Computed values

Q: What does r2SCAN give for NiCu2Zn [P4/mmm]?
A: The strongest Raman line efficiency is 0 ×10⁻⁹ per cm per sr and the total Raman efficiency is 0 ×10⁻⁹ per cm per sr.